Calculations on Si2(CN2)N2 (Aea2) with r2SCAN yield a cell volume (Z = 4) of 369.3 Å³.

With HSE06, we obtain for orthorhombic Ni2PtFe (F222, no. 22) a volume of the conventional unit cell of 202.9 Å³ and a number of formula units Z of 4.

With MACE-MPA-0 (machine-learned potential), we obtain for orthorhombic Pt3Pd3Cr2 (Fmmm, no. 69) (remark: not the ground state) a cell volume V of 482.4 Å³ and a number of atoms in the cell of 32.

With PBEsol, we obtain for monoclinic SnTiLi4N4 (C2/m, no. 12) a cell volume (Z = 2) of 187.5 Å³.

Calculations on orthorhombic CoScSi (Pnma, no. 62) with CHGNet 0.3.0 (machine-learned potential) yield a unit cell volume (Z = 4) of 175.7 Å³ and a volume per atom of 14.64 Å³.

With HSE06, we obtain for KBiPd2O4 (P4/mmm) a volume of the conventional unit cell of 116.8 Å³, a number of atoms in the cell of 8 and a volume per atom of 14.60 Å³.

With PBE, we obtain for monoclinic Ta2ScLaS8 (Cm, no. 8) a unit cell volume (24 atoms) of 590.1 Å³.

With r2SCAN, we obtain for VGeSi (I4mm) a unit-cell volume of 81.02 Å³, a number of formula units Z of 2 and a volume per atom of 13.50 Å³.

Calculations on monoclinic MnCoS3 (P2_1/m, no. 11) with PBEsol yield a volume of the conventional unit cell (10 atoms) of 143.8 Å³.

Calculations on Ba2Zn2(PO4)2(TeO3) (P21/c) with r2SCAN yield a cell volume V of 1070 Å³ and a number of formula units Z of 4.

With r2SCAN+rVV10, we obtain for FrRbAu4P2 (I-4m2) a unit-cell volume (16 atoms) of 516.2 Å³.

With PBE+D3(BJ), we obtain for orthorhombic MoW3Se8 (Pmm2, no. 25) a conventional cell volume (12 atoms) of 238.1 Å³.

Calculations on orthorhombic Ni2SrSi2N (Fmmm, no. 69) with PBEsol yield a unit cell volume (Z = 4) of 342.2 Å³.

With SevenNet-0 (machine-learned potential), we obtain for trigonal AuSbTe2 (P3m1, no. 156) a unit-cell volume (4 atoms) of 146.0 Å³ and a volume per atom of 36.51 Å³.

Calculations on Pd3O4 (Cmmm) with HSE12s yield a volume of the unit cell (14 atoms) of 170.3 Å³.

Calculations on CdHgS2 (P3m1) with CHGNet 0.3.0 (machine-learned potential) yield a cell volume (8 atoms) of 213.0 Å³.

Calculations on NiO2 (Fm-3m) with LDA yield a unit cell volume (Z = 4) of 97.34 Å³.

With HSEsol, we obtain for tetragonal CrV4 (I4/m, no. 87) a cell volume of 123.4 Å³ and a number of atoms in the cell of 10.

With r2SCAN, we obtain for orthorhombic Sn5Ag (Cmmm, no. 65) a volume of the conventional unit cell of 310.8 Å³, a number of formula units Z of 2 and a volume per atom of 25.90 Å³.

Calculations on tetragonal CI4 (I-42m, no. 121) with rev-vdW-DF2 yield a cell volume of 366.5 Å³, a number of atoms in the cell of 10 and a volume per atom of 36.65 Å³.

Calculations on Mg3Pd2Zn9 (Immm) with r2SCAN yield a unit cell volume of 452.2 Å³, a number of atoms in the cell of 28 and a volume per atom of 16.15 Å³.

Calculations on tetragonal Zn2Pt4MgGe (P4/mmm, no. 123) with r2SCAN yield a cell volume V of 117.7 Å³ and a number of formula units Z of 1.

With r2SCAN+rVV10, we obtain for orthorhombic ZrCuTlS3 (Cmcm, no. 63) a unit cell volume (24 atoms) of 507.6 Å³.

With PBE, we obtain for monoclinic Bi2CTe (Cm, no. 8) a conventional cell volume of 205.8 Å³, a number of atoms in the cell of 8 and a volume per atom of 25.72 Å³.